With DFT (LDA), we obtain for Mo2PtCo5 (Amm2) (remark: another spin order may be lower) a magnetic moment per formula unit of 1.20 μB.
With DFT (r2SCAN), we obtain for FeNbO4 (No. 109) a total spin moment per formula unit of 0.00 μB.